First-principles data

- AlGaTiO5 (Cmc21): DFT-r2SCAN unit cell volume (32 atoms) 341.1 Å³, volume per atom 10.66 Å³
- Pt5Au (P4/mmm): DFT-r2SCAN conventional cell volume 93.84 Å³, number of formula units Z 1
- trigonal Ba-Pd-Zn compound Ba6Pd2Zn (P-31m): DFT-r2SCAN cell volume 428.2 Å³, number of atoms in the cell 9, volume per atom 47.58 Å³
- CaCu5-type GdCo5: PET-OMat-S (machine-learned potential) volume of the unit cell 83.25 Å³, number of atoms in the cell 6
- trigonal potassium cobalt iron oxide (KCoFe3O7) (P3): PBE+U volume of the conventional unit cell (Z = 1) 160.9 Å³
- tetragonal Mo-Rh compound MoRh2 (I4/mmm): AM05 cell volume (6 atoms) 83.80 Å³, volume per atom 13.97 Å³
- tetragonal V-Cu-Pd compound VCuPd2 (I-4m2): AM05 cell volume (8 atoms) 106.4 Å³
- HfTi3O8 (Cm): PET-OMat-S (machine-learned potential) conventional cell volume 296.4 Å³, number of atoms in the cell 24
- Al2PAs (P21/m): r2SCAN+D4 unit-cell volume 177.9 Å³, number of formula units Z 2
- monoclinic Cd3 Mg1 S3 Se1 (Cm): PET-OMAD-S (machine-learned potential) unit-cell volume 399.8 Å³, number of formula units Z 2, volume per atom 24.99 Å³
- tetragonal yttrium titanium sulfide (YTiS) (P4/nmm): DFT-r2SCAN unit cell volume 124.8 Å³, number of atoms in the cell 6
- hcp Co (P63/mmc): DFT-r2SCAN conventional cell volume 21.24 Å³, number of atoms in the cell 2
- zinc-blende beryllium selenide: BLYP unit cell volume 144.3 Å³, number of formula units Z 4
- monoclinic Hf1 S2 Se2 Ti1 (P2/m): r2SCAN+D3(BJ) volume of the conventional unit cell 132.9 Å³, number of atoms in the cell 6
- monoclinic Ge3 Pb1 S4 (Pm): rev-vdW-DF2 unit cell volume (Z = 1) 177.4 Å³
- tetragonal barium yttrium oxide (BaY2O2) (I4/mmm): DFT-r2SCAN volume of the unit cell (Z = 2) 291.1 Å³